MoNa₃O₄ (Pmn2₁)
functional: r2SCAN+U
remark: the magnetic order is undecided
magnetic moment: 0.12 μ_B/atom

AlNd₂O₃N (I4mm)
functional: DFT-r2SCAN
single-crystal elastic constant C11: 333 GPa
single-crystal elastic constant C12: 105 GPa
single-crystal elastic constant C13: 136 GPa
single-crystal elastic constant C33: 301 GPa
single-crystal elastic constant C44: 132 GPa
single-crystal elastic constant C66: 136 GPa

HfS2 (P63/mmc), electrons
functional: HSE06 + spin-orbit coupling
absolute Seebeck coefficient S(T = 300 K) at doping level N = 1e+18 cm⁻³: -543 μV/K
absolute Seebeck coefficient S(T = 300 K) at doping level N = 1e+19 cm⁻³: -346 μV/K
absolute Seebeck coefficient S(T = 300 K) at doping level N = 1e+20 cm⁻³: -162 μV/K
absolute Seebeck coefficient S(T = 300 K) at doping level N = 1e+21 cm⁻³: -47 μV/K

PtCs₂H₆ (Fm3̄m), conduction-band electrons
functional: r2SCAN + spin-orbit coupling
absolute Seebeck coefficient S(T = 900 K) at doping level N = 1e+18 cm⁻³: -733 μV/K
absolute Seebeck coefficient S(T = 900 K) at doping level N = 1e+19 cm⁻³: -534 μV/K
absolute Seebeck coefficient S(T = 900 K) at doping level N = 1e+20 cm⁻³: -337 μV/K
absolute Seebeck coefficient S(T = 900 K) at doping level N = 1e+21 cm⁻³: -146 μV/K

InHg₂F₈ (C2/m)
functional: r2SCAN+rVV10 shifted to the HSE06 gap
index of refraction for b-polarized light (589 nm): 1.32
real part of the refractive index at 589 nm with the electric field 19° off the a axis: 1.57
589 nm refractive index for polarization 34° off the c-axis: 1.93

LaAs₂P₃ (P2₁/m), temperature: 600 K
functional: DFT-r2SCAN
lattice thermal conductivity κ_L in the a direction: 0.74 W/mK
κ_lat (b axis): 1.5 W/mK
κ_L along c: 1.4 W/mK

ZnCN₂ (100) [I4̄2d]/GeO₂ (101) [P4₂/mnm] heterointerface
functional: r2SCAN+rVV10 with HSE06 band edges
ΔE_v (ZnCN₂ relative to GeO₂): 0.197 eV
ΔE_c (ZnCN₂ relative to GeO₂): 1.37 eV

Au₃Hf₂Mg (P4/mmm), at p = 2.5 GPa
functional: DFT-r2SCAN
N(E) within ~0.2 eV of E_F: 0.705 states/eV per atom

GaAuSiF₆ (P4̄2₁m)
functional: DFT-r2SCAN
atomic volume: 16.1 Å3/atom

SnZnAg₂TeS₃ (Cm)
functional: r2SCAN+rVV10 and r2SCAN
remark: signs depend on the cell's orientation
piezoelectric stress constant (e31): 0.14 C/m2
piezoelectric stress constant (e32): -0.19 C/m2
piezoelectric stress constant (e33): -0.10 C/m2
piezoelectric stress constant (e35): 0.02 C/m2

Ti₂MgHfP₂ (I4mm)
functional: DFT-r2SCAN
incompressibility: 129 GPa

L10 PtCo, [110] axis strained uniaxially by -2.4%
functional: DFT-r2SCAN
remark: without LO-TO splitting
top zone-centre optical mode: 218 cm⁻¹

RhRbTeO₆ (P312)
functional: DFT-r2SCAN
E_hull: 50 meV atom⁻¹
cohesive energy: 3.95 eV per atom
calculated density: 4.59 g cm⁻³
DFT+SOC formation energy: -1.109 eV per atom

aluminium thiophosphate (P222)
functional: r2SCAN and r2SCAN+rVV10
largest linear electro-optic coefficient: 0.39 pm/V
maximum n³r: 2.82 pm/V
largest n³r divided by the dielectric constant along the field: 0.52 pm/V

CuMg₄La (P6̄2m)
functional: DFT-r2SCAN
color coordinate L*: 85
redness (a*): -2
yellowness (b*): 7
chroma in the CIE L*a*b* colour space: 7

HgCuTl₂Cl₆ (C2/m)
functional: r2SCAN+U+rVV10
average atomic basin volume of thallium from Bader analysis: 31.2 Å^3
average atomic basin volume of copper from Bader analysis: 11.1 Å^3
average atomic basin volume of mercury from Bader analysis: 21.5 Å^3
average atomic basin volume of chlorine from Bader analysis: 28.0 Å^3

Al₉Co₂Sr (I4₁/amd)
functional: DFT-r2SCAN
maximum ρλ over the transport axes: 46.6 ×10⁻¹⁶ Ω m²

In₂MgSeS₃ (P1)
functional: DFT-r2SCAN
minimum optical phonon frequency ω_min at the Γ point (imaginary modes negative): 78.21 cm⁻¹
average high-frequency dielectric constant: 5.093
mean long-wavelength refractive index: 2.257

PtZrSi₂ (Cmcm)
functional: DFT (LDA)
remark: doubtful: it includes the strain energy of another functional's geometry
formation energy from the elements: -0.89 eV per atom

PtPd₂Sr₄ (R3̄m)
functional: DFT-r2SCAN
atomic volume: 29.2 Å3/atom

V₂SrO₅ (Pmmn), temperature: 300 K
functional: r2SCAN+U
intragrain lattice thermal conductivity along a for a grain size of 100 nm: 6.9 W/mK
κ_L along b in a single 100 nm grain: 4.8 W/mK
c-axis κ_ph within one 100 nm crystallite: 3.2 W/mK

FeSbSe (P21/c), I on Se's site, in the growth that favours it most
functional: r2SCAN with HSE06 band edges
energy of formation for net charge +1 with the electron chemical potential at the VBM: 1.30 eV
energy of formation for net charge 0 with the electron chemical potential at the VBM: 2.05 eV
energy of formation for net charge -1 with the electron chemical potential at the VBM: 3.24 eV

Rb₂Si₄O₉ (P6₃/m), positive charge carriers (holes)
functional: r2SCAN + spin-orbit coupling
absolute Seebeck coefficient S(T = 900 K) at doping level N = 1e+18 cm⁻³: 805 μV/K
absolute Seebeck coefficient S(T = 900 K) at doping level N = 1e+19 cm⁻³: 606 μV/K
absolute Seebeck coefficient S(T = 900 K) at doping level N = 1e+20 cm⁻³: 408 μV/K
absolute Seebeck coefficient S(T = 900 K) at doping level N = 1e+21 cm⁻³: 210 μV/K

In₃Pt₂TiY₂ (Amm2)
functional: DFT-r2SCAN
total DOS at the Fermi energy calculated with SOC: 0.51 per eV per atom

HgCu₂SiO₄ (Pmn2₁), [010] axis strained uniaxially by -1.5%
functional: DFT-r2SCAN
unit cell dimension a: 6.529 Å
unit-cell edge length b: 5.097 Å
unit-cell edge length c: 5.731 Å
calculated density: 7.309 g cm⁻³
average nearest-neighbor distance: 1.806 Å
shortest bond length from Cu to its first coordination sphere: 1.968 Å

Cu(C₄H₄N₂)(SCN) (P2₁)
functional: r2SCAN+rVV10
ratio of bulk to shear moduli (K/G): 2.41
longitudinal wave speed c_L: 3.83 km/s
transverse sound velocity: 1.98 km/s
mean acoustic wave velocity: 2.22 km/s
Debye characteristic temperature: 295 K
minimum lattice thermal conductivity: 0.87 W/mK

Zn₂Au₂La₃Ge₄ (Immm)
functional: DFT-r2SCAN
color coordinate L*: 77
redness (a*): -1
yellowness (b*): 0.00
chroma in the CIE L*a*b* colour space: 1

CuNi(CN)4 (Cmcm)
functional: r2SCAN+rVV10
single-crystal elastic constant C11: 327 GPa
single-crystal elastic constant C12: 69.8 GPa
single-crystal elastic constant C13: 4.8 GPa
single-crystal elastic constant C22: 298 GPa
single-crystal elastic constant C23: 10.7 GPa
single-crystal elastic constant C33: 23.5 GPa

TiNdLiO₄ (P4/nmm)
functional: DFT-r2SCAN
electric field gradient (EFG) V_zz at lithium nuclei: 0.191 ×10²¹ V/m²
quadrupole asymmetry parameter for lithium: 0.00
absolute value of eQV_zz/h at the lithium nucleus: 0.185 MHz
highest Li NQR frequency: 0.092 MHz
electric field gradient (EFG) V_zz at titanium nuclei: 3.04 ×10²¹ V/m²
quadrupole asymmetry parameter for titanium: 0.00

SnFe₅ (P3̄m1)
functional: DFT-r2SCAN
net spin magnetisation including spin-orbit coupling: 13.04 μB per formula unit

Ca₄SeS₃ (P4/mmm), positive charge carriers (holes)
functional: HSE06 + spin-orbit coupling
absolute Seebeck coefficient S(T = 900 K) at doping level N = 1e+18 cm⁻³: 645 μV/K
absolute Seebeck coefficient S(T = 900 K) at doping level N = 1e+19 cm⁻³: 448 μV/K
absolute Seebeck coefficient S(T = 900 K) at doping level N = 1e+20 cm⁻³: 257 μV/K
absolute Seebeck coefficient S(T = 900 K) at doping level N = 1e+21 cm⁻³: 108 μV/K

AlGa₅Sb₃As₃ (P3m1)
functional: DFT (LDA)
atomic volume: 25.1 Å3/atom